DFT results

DFT (r2SCAN) gives Ti2CrPt [P4/mmm] an electrons per atom (filled shells, Ti 3d) of 2.8, a band centre from the Fermi level (filled shells, Ti 3d) of -2.09 eV, an electrons per atom (filled shells, Cr 3d) of 5.3, a band centre from the Fermi level (filled shells, Cr 3d) of -1.57 eV, an electrons per atom (filled shells, Pt 5d) of 8.9 and a band centre from the Fermi level (filled shells, Pt 5d) of -4.37 eV.

DFT (r2SCAN) predicts that orthorhombic LaPt10Y [No. 47] has an electrons per atom (filled shells, Pt 5d) of 8.9 and a band centre from the Fermi level (filled shells, Pt 5d) of -3.42 eV.

r2SCAN+rVV10 predicts that Tl3VS4 [I-43m] has an electrons per atom (filled shells, Tl 6s) of 1.8, a band centre from the valence band top (filled shells, Tl 6s) of -3.58 eV, an electrons per atom (filled shells, Tl 6p) of 1.0, an electrons per atom (filled shells, V 3d) of 3.7, a band centre from the valence band top (filled shells, V 3d) of -1.76 eV and an electrons per atom (filled shells, S 3p) of 4.5.

DFT (r2SCAN) gives pyrochlore O7Sn2Tb2 an electrons per atom (filled shells, Tb 5d) of 1.1, a band centre from the valence band top (filled shells, Tb 5d) of -2.47 eV, an electrons per atom (filled shells, Sn 5s) of 0.6, a band centre from the valence band top (filled shells, Sn 5s) of -6.13 eV, an electrons per atom (filled shells, Sn 5p) of 0.9 and a band centre from the valence band top (filled shells, Sn 5p) of -3.59 eV.

r2SCAN+U gives tetragonal O6Ra2TiU [No. 139] an electrons per atom (filled shells, U 6d) of 1.8, a band centre from the valence band top (filled shells, U 6d) of -5.11 eV, an electrons per atom (filled shells, U 5f) of 2.6, a band centre from the valence band top (filled shells, U 5f) of -2.80 eV, an electrons per atom (filled shells, Ti 3d) of 2.1 and a band centre from the valence band top (filled shells, Ti 3d) of -2.92 eV.

r2SCAN+rVV10 predicts that Tl2Cu2Hf3Se8 [C2/m] has an electrons per atom (filled shells, Tl 6s) of 1.9, a band centre from the valence band top (filled shells, Tl 6s) of -4.93 eV, an electrons per atom (filled shells, Tl 6p) of 1.0, an electrons per atom (filled shells, Cu 3d) of 9.7, a band centre from the valence band top (filled shells, Cu 3d) of -2.51 eV and an electrons per atom (filled shells, Hf 5d) of 2.7.

r2SCAN+rVV10 predicts that monoclinic BiPaS4 [No. 12] has an electrons per atom (filled shells, Bi 6s) of 2.0, a band centre from the valence band top (filled shells, Bi 6s) of -9.45 eV, an electrons per atom (filled shells, Bi 6p) of 2.1, an electrons per atom (filled shells, Pa 6d) of 2.7, an electrons per atom (filled shells, Pa 5f) of 1.7 and a band centre from the valence band top (filled shells, Pa 5f) of -1.21 eV.

DFT (r2SCAN) predicts that Hf2FeCoIr2Al2 [P-4m2] has an electrons per atom (filled shells, Ir 5d) of 8.0, a band centre from the Fermi level (filled shells, Ir 5d) of -3.67 eV, an electrons per atom (filled shells, Al 3p) of 2.4 and a band centre from the Fermi level (filled shells, Al 3p) of -3.87 eV.

DFT (r2SCAN) predicts that Y4Mo2Ga3C3 [C2/c] has an electrons per atom (filled shells, Y 4d) of 2.0, an electrons per atom (filled shells, Mo 4d) of 5.0, a band centre from the Fermi level (filled shells, Mo 4d) of -2.83 eV, an electrons per atom (filled shells, Ga 4s) of 1.1, a band centre from the Fermi level (filled shells, Ga 4s) of -6.27 eV and an electrons per atom (filled shells, Ga 4p) of 2.2.

r2SCAN+rVV10 predicts that monoclinic C13H19NO7 [No. 4] has an electrons per atom (filled shells, C 2p) of 2.6, a band centre from the valence band top (filled shells, C 2p) of -5.54 eV, an electrons per atom (filled shells, H 1s) of 0.6, a band centre from the valence band top (filled shells, H 1s) of -5.61 eV, an electrons per atom (filled shells, O 2p) of 4.6 and a band centre from the valence band top (filled shells, O 2p) of -3.91 eV.

r2SCAN+rVV10 predicts that monoclinic MnSe4Zr [No. 10] has an electrons per atom (filled shells, Mn 3d) of 5.3, a band centre from the Fermi level (filled shells, Mn 3d) of -3.76 eV, an electrons per atom (filled shells, Zr 4d) of 2.7, an electrons per atom (filled shells, Se 4p) of 4.5 and a band centre from the Fermi level (filled shells, Se 4p) of -2.99 eV.

DFT (r2SCAN) predicts that cubic IrRhSnZn [No. 216] has an electrons per atom (filled shells, Rh 4d) of 8.6, a band centre from the Fermi level (filled shells, Rh 4d) of -2.99 eV, an electrons per atom (filled shells, Ir 5d) of 8.4, a band centre from the Fermi level (filled shells, Ir 5d) of -3.25 eV, an electrons per atom (filled shells, Zn 3d) of 10 and a band centre from the Fermi level (filled shells, Zn 3d) of -7.84 eV.